DFT results

AuAg (R-3m) was studied in DFT (PBEsol), where its conventional cell volume (hexagonal axes, 6 atoms) equals 100.7 Å³ and its volume per atom equals 16.79 Å³.